Calculated properties

| Compound | Symmetry | Functional | Remark | Result |
|---|---|---|---|---|
| NiPtAl₂ | I4̄m2 | PBEsol+DMFT | - | electronic specific heat coefficient 2.452 mJ/(mol K²) |
| Zr₅CSb₃ | P6₃/mcm | r2SCAN | - | distance to the convex hull 0.0 meV/atom; cohesion energy 5.74 eV atom⁻¹; electronic DOS g(EF) 0.69 per eV per atom; γ_band 14.76 mJ/(mol K²); ρ_calc 7.70 g/cc; SOC-corrected formation energy -0.882 eV atom⁻¹ |
| SrIn₆Sn₄ | P6̄m2 | r2SCAN | - | distance to the convex hull 122 meV/atom; cohesion energy 2.72 eV atom⁻¹; electronic DOS g(EF) 0.50 per eV per atom; γ_band 12.9 mJ/(mol K²); ρ_calc 6.48 g/cc; SOC-corrected formation energy -0.067 eV atom⁻¹ |
| Al–Ba–Hf–O glass (27.8 at.% Al, 6.8 at.% Ba, 5.6 at.% Hf and 59.8 at.% O) | - | r2SCAN+rVV10 | a learned potential made the glass | phonon entropy Sph (T = 300 K) 2.10 k_B per atom; zero-point vibrational energy 80.4 meV/atom |